Q: What does HSE06 give for monoclinic C7H5I2O2Re (space group C2/m)?
A: The calculated Eg is 2.9 eV.

Task: estimate the r2SCAN result for AcHgO6I (space group P312).
Answer: lowest optical-branch frequency at the BZ center (negative for an imaginary mode) -30.80 cm-1, mean electronic dielectric constant ε∞ 3.831, n∞ (orientational average) 1.957 and birefringence n∥ − n⊥ relative to the optic axis -0.146